First-principles data

r2SCAN+SOC predicts that electrons in BaCaO2 (space group Pnma) has a Seebeck coefficient at 300 K (doping 1e+18 per cm³) of -461 μV/K, a Seebeck coefficient at 300 K (doping 1e+19 per cm³) of -268 μV/K, a Seebeck coefficient at 300 K (doping 1e+20 per cm³) of -104 μV/K and a Seebeck coefficient at 300 K (doping 1e+21 per cm³) of -31 μV/K.
r2SCAN+SOC gives electrons in WNiP2 (space group P63/mmc) (remark: The undoped crystal's own electrons and holes change the coefficient by 10 μV/K or more up to 10²¹ per cm³ at 300 K, up to 10²¹ at 600 K and up to 10²¹ at 900 K, and the second set's often at heavier doping and lower temperature too. Those values hang on the overlap, and on giving electrons and holes the same relaxation time. r2SCAN can close a real gap. HSE06 gives these bands no gap) a Seebeck coefficient at 300 K (doping 1e+18 per cm³) of -2 μV/K and a Seebeck coefficient at 300 K (doping 1e+19 per cm³) of -2 μV/K.